Mg2InSbN4 (Pmn21) by r²SCAN+rVV10 → volume 13.8 Å³/atom